At the r2SCAN+rVV10 with HSE06 band edges level, Te vacancy in ZnTe in F-43m shows a transition level above valence band (+2/0) of 0.82 eV and a transition level below conduction band (+2/0) of 1.50 eV. According to MACE-MPA-0 (machine-learned potential), V4CN3 in No. 10 has an energy of formation of -0.86 eV/atom. According to r2SCAN with HSE06 band edges, a La antisite on the Ga site in La2GaN3 in No. 15 has an emission width at 300 K (electron capture at charge +1) of 0.42 eV. According to r2SCAN, SrLa3Ru in No. 221 has a plasma frequency of 2.88 eV, a rms Fermi velocity of 3.91 ×10⁵ m/s and a resistivity times mean free path of 24.7 ×10⁻¹⁶ Ω m². According to r2SCAN, the (101) TbIrSi surface in No. 62 (outermost layer Tb2Si, subsurface Ir) has a tensile surface stress averaged over directions of 1.5 N/m. At the r2SCAN level, MgZn2O3 in No. 36 shows a density of 4.76 g/cm³, an energy above competing phases of 33 meV/atom and a cohesive energy of 4.24 eV/atom. According to r2SCAN, Ca2ZnGa in No. 225 has a colour CIELAB (L*) of 79, a colour CIELAB (a*) of 7, a colour CIELAB (b*) of -5 and a colour CIELAB (C*) of 9. According to SevenNet-0 (machine-learned potential), Ta3Co3Rh2 in Amm2 has a volume of 14.1 Å³/atom. At the r2SCAN level, Li2Fe3N3 in No. 1 shows a largest atomic moment of 3.13 μB, a magnetisation of 0.00 T and a lead of parallel spins over the best other order of -331 meV per magnetic atom. At the r2SCAN with HSE06 band edges level, a Mg vacancy in orthopyroxene magnesium metagermanate (direct coordinates 0.16 0.12 0.51, Wyckoff symbol 8c) (remark: further charges may be stable) shows a zero phonon line (electron capture at charge -1) of 2.54 eV, a relaxation energy (electron capture at charge -1) of 1.27 eV, a mean phonon energy (electron capture at charge -1) of 65 meV, a lower bound on the Huang Rhys factor (electron capture at charge -1) of 19.6, a classical barrier to nonradiative capture (electron capture at charge -1) of 0.32 eV and an emission peak if radiative (electron capture at charge -1) of 1.27 eV. According to r2SCAN+rVV10, Ir (001) on BeAl2O4 (100) has a spacing of 1.82 Å. At the r2SCAN level, La3Zn3Al8 in No. 71 shows a states at the Fermi level of 0.39 per eV per atom. At the r2SCAN level, CaNi4Ge2 in No. 136 shows a colour CIELAB (L*) of 80, a colour CIELAB (a*) of 2, a colour CIELAB (b*) of 4 and a colour CIELAB (C*) of 4. At the r2SCAN+rVV10 level, Co2Si (101)/AlSb (111)A, coincidence cell 3 (remark: this method failed a lab check: work of separation) shows a work of separation of 2.54 J/m². According to r2SCAN, potassium hydrosulfide in No. 11 has a rms displacement along one axis at 0 K (K) of 0.070 Å, a rms displacement along one axis at 0 K (H) of 0.191 Å and a rms displacement along one axis at 0 K (S) of 0.072 Å. At the RPBE level, orthorhombic tin selenide in No. 62 shows an elastic constant C33 of 13.8 GPa, an elastic constant C44 of 17.8 GPa and an elastic constant C66 of 5.4 GPa. At the vdW-DF-cx level, the (11-20) surface of ZrTi2VN4 in R-3m (7.5 Å film) (remark: doubtful: it includes the strain energy of another functional's geometry) shows a surface energy of 3.03 J/m2. At the r2SCAN with HSE06 band edges level, interstitial Si in SrSiN2 in P21/c (in the growth that favours it most) (remark: further charges may be stable) shows a formation energy with Fermi level in mid gap of 5.59 eV. At the r2SCAN level, thorium hexaboride in No. 221 shows a colour CIELAB (L*) of 61, a colour CIELAB (a*) of 13, a colour CIELAB (b*) of 0.00 and a colour CIELAB (C*) of 13. At the PBEsol level, Ce3In2 in No. 71 shows a density of states within about 0.4 eV of the Fermi level of 4.136 states/eV per atom, a spin polarisation near the Fermi level of 47.74 % and a largest spin moment on one atom of 0.830 μB. According to HSE06, F-43m GaAs(110) on Fd-3m Si(110) (remark: this method missed its lab check) has a conduction offset (film less substrate) of 0.31 eV. When the interface of Si with GaAs is measured, the conduction band offset is 0.19 eV (GaAs's edge is the higher, (110) face, amorphous Si on GaAs(110), photoemission). According to PBE0, RbTlEr4Ta2W4O24 in No. 5 has an energy of formation of -2.77 eV/atom. According to r2SCAN, LiSc2Ir in No. 225 has an electrons per atom (filled shells, Sc 3d) of 1.9, a band centre from the Fermi level (filled shells, Sc 3d) of -1.89 eV, an electrons per atom (filled shells, Ir 5d) of 8.2 and a band centre from the Fermi level (filled shells, Ir 5d) of -2.81 eV. According to OFR2, TiRuNi3In3 in No. 38 has a density of states within about 0.2 eV of the Fermi level of 0.698 states/eV per atom. According to r2SCAN, the (112) Ir3Si surface in No. 140 has a surface energy of 2.73 J/m2. According to r2SCAN, HfCu6Al in No. 25 has an interband ε2 (0.5 eV) of 73, an interband ε2 (0.75 eV) of 45, an interband ε2 (1 eV) of 43, an interband ε2 (1.25 eV) of 42, an interband ε2 (1.5 eV) of 29 and an interband ε2 (2 eV) of 20. At the r2SCAN level, CsUNbO6 in No. 14 shows a net moment of 0.00 μB/atom. According to r2SCAN, FePd2Pt6 in No. 136 has a sizes of spin moments (with spin-orbit coupling, Fe) of 3.57 μB, a sizes of spin moments (with spin-orbit coupling, Pd) of 0.26 μB, a sizes of spin moments (with spin-orbit coupling, Pt) of 0.27 μB and a net spin moment (with spin-orbit coupling) of 5.52 μB per formula unit. According to r2SCAN, InF2 in C2/c has a static permittivity of 15.2. According to r2SCAN, Nb4Ge2CN in No. 164 has a states at the Fermi level of 0.36 per eV per atom. According to HSE06, ordered Hf0.5Zr1.5Pt in No. 99 has a volume of 19.7 Å³/atom. According to HSE06, MgCuIn in No. 216 has a volume of 20.4 Å³/atom.